{"formula": "LiCaNdF6", "sg": "P3", "xc": "r²SCAN", "remark": "4f moments left out", "total spin moment [μB per formula unit]": 0.00}
{"formula": "HfPt5Al", "sg": "P4/mmm", "xc": "r²SCAN", "total spin moment [μB/formula unit]": 0.00}
{"formula": "MoGa3", "sg": "Pm-3m", "xc": "r²SCAN", "remark": "another spin order may be lower", "magnetic moment per formula unit [μB]": 1.51}
{"formula": "Co2Fe3P6TeO24", "sg": "P1", "xc": "r2SCAN+U", "magnetic moment [μB per formula unit]": 2.00}
{"formula": "Ta4MoSe10", "sg": "P-3m1", "xc": "r2SCAN+rVV10", "remark": "the magnetic order is undecided", "total magnetic moment [μB/formula unit]": 1.61}
{"formula": "Tb5NiPb3", "sg": "P63/mcm", "xc": "r²SCAN", "remark": "4f moments left out", "total spin moment per formula unit [μB]": 0.00}
{"formula": "MgCu", "sg": "Pm-3m", "xc": "r²SCAN", "magnetic moment per formula unit [μB]": 0.00}
{"formula": "Nb4Rh3B3", "sg": "Pm-3m", "xc": "r²SCAN", "net moment per formula unit [μB]": 0.00}